{"compound": "VMoP2", "space_group": "P-3m1", "method": "r2SCAN meta-GGA", "unit-cell volume (16 atoms) [Å³]": 221.8}
{"compound": "Ba2Cu3O5", "space_group": "Cmmm", "method": "optPBE-vdW", "unit-cell volume [Å³]": 309.0, "number of formula units Z": 2, "volume per atom [Å³]": 15.45}
{"compound": "Ca4Al4Si4H3", "space_group": "P3m1", "method": "r2SCAN meta-GGA", "unit-cell volume (15 atoms) [Å³]": 276.6}
{"compound": "HfZrO4", "space_group": "I-4m2", "method": "DFT-LDA", "unit-cell volume (12 atoms) [Å³]": 164.9}
{"compound": "SrC2", "space_group": "C2/m", "method": "PET-OMAD-S (machine-learned potential)", "unit-cell volume [Å³]": 224.6, "number of atoms in the cell": 12}
{"compound": "Sr15Ni5O24", "space_group": "Pmmm", "method": "r2SCAN meta-GGA", "unit-cell volume [Å³]": 616.9, "number of formula units Z": 1}
{"compound": "PrFeSi", "space_group": "P4/nmm", "method": "DFT (PBE)", "unit-cell volume (Z = 2) [Å³]": 117.4}
{"compound": "BeGeP2", "space_group": "R3m", "method": "MACE-MPA-0 (machine-learned potential)", "unit-cell volume (hexagonal axes) [Å³]": 212.6, "number of formula units Z": 3}
{"compound": "ScTaGe4", "space_group": "F222", "method": "DFT (PBEsol)", "unit-cell volume (24 atoms) [Å³]": 397.0}
{"compound": "InMoO4(O2)", "space_group": "P21/c", "method": "r2SCAN+rVV10", "unit-cell volume [Å³]": 410.2, "number of formula units Z": 4, "volume per atom [Å³]": 12.82}
{"compound": "LaLu2Ga2", "space_group": "I4/mmm", "method": "r2SCAN meta-GGA", "unit-cell volume (Z = 2) [Å³]": 260.4}
{"compound": "ordered CrP0.5As0.5", "space_group": "P-6m2", "method": "PET-OMat-S (machine-learned potential)", "unit-cell volume (4 atoms) [Å³]": 60.07}
{"compound": "Ti2CN", "space_group": "R-3m", "method": "r2SCAN meta-GGA", "unit-cell volume (hexagonal axes) [Å³]": 117.5, "number of atoms in the cell": 12, "volume per atom [Å³]": 9.795}
{"compound": "TaW2C2", "space_group": "Cmcm", "method": "r2SCAN meta-GGA", "unit-cell volume [Å³]": 234.4, "number of atoms in the cell": 20, "volume per atom [Å³]": 11.72}
{"compound": "Ga2Al4N3P3", "space_group": "P3m1", "method": "PET-MAD-S 1.6 (machine-learned potential)", "unit-cell volume (12 atoms) [Å³]": 180.6}
{"compound": "Mg2Cd3O5", "space_group": "Imm2", "method": "r2SCAN meta-GGA", "unit-cell volume [Å³]": 285.3, "number of formula units Z": 2, "volume per atom [Å³]": 14.27}
{"compound": "Be3Sb2P4", "space_group": "C2/m", "method": "r2SCAN+rVV10", "unit-cell volume [Å³]": 1398, "number of formula units Z": 8}
{"compound": "Co2RuNiCu3", "space_group": "Amm2", "method": "r2SCAN meta-GGA", "remark": "doubtful", "unit-cell volume [Å³]": 326.5, "number of formula units Z": 4}
{"compound": "Ti6RuAs2", "space_group": "P-62m", "method": "r2SCAN meta-GGA", "unit-cell volume [Å³]": 144.4, "number of formula units Z": 1}
{"compound": "Lu3Cu2AgO6", "space_group": "C2/m", "method": "HSE06 hybrid DFT", "unit-cell volume [Å³]": 361.7, "number of atoms in the cell": 24, "volume per atom [Å³]": 15.07}
{"compound": "MnPtSb", "space_group": "F-43m", "method": "MACE-MPA-0 (machine-learned potential)", "unit-cell volume [Å³]": 244.3, "number of formula units Z": 4}
{"compound": "Y3ScCu4", "space_group": "Im-3m", "method": "PET-MAD-S 1.6 (machine-learned potential)", "unit-cell volume [Å³]": 317.6, "number of atoms in the cell": 16, "volume per atom [Å³]": 19.85}
{"compound": "Sc4GeTe4", "space_group": "C2/m", "method": "r2SCAN+rVV10", "unit-cell volume (Z = 2) [Å³]": 478.3}
{"compound": "Sr3HfTiO7", "space_group": "I4mm", "method": "CHGNet 0.3.0 (machine-learned potential)", "unit-cell volume (Z = 2) [Å³]": 340.5}
{"compound": "Sr2Ca2Mg2SbAsP2", "space_group": "Cm", "method": "HSE06 hybrid DFT", "unit-cell volume [Å³]": 535.3, "number of atoms in the cell": 20}
{"compound": "Ga2AlP3", "space_group": "C2221", "method": "r2SCAN meta-GGA", "unit-cell volume [Å³]": 488.7, "number of atoms in the cell": 24}
{"compound": "Ca7Bi3O2", "space_group": "I4/mmm", "method": "DFT (PBEsol)", "unit-cell volume (Z = 2) [Å³]": 589.3}
{"compound": "ZrFe2OsB2", "space_group": "Cmmm", "method": "MACE-MPA-0 (machine-learned potential)", "unit-cell volume [Å³]": 136.3, "number of atoms in the cell": 12, "volume per atom [Å³]": 11.36}
{"compound": "CuSnGeO5", "space_group": "C2/c", "method": "SevenNet-l3i5 (machine-learned potential)", "unit-cell volume [Å³]": 400.5, "number of atoms in the cell": 32}
{"compound": "spinel MgGa2O4", "method": "r2SCAN meta-GGA", "unit-cell volume (56 atoms) [Å³]": 580.2}
{"compound": "Nb2Ni", "space_group": "P4/nmm", "method": "HISS", "unit-cell volume (6 atoms) [Å³]": 91.99}
{"compound": "ZrReSn2S8", "space_group": "C2/m", "method": "DFT (PBEsol)", "unit-cell volume [Å³]": 538.5, "number of formula units Z": 2}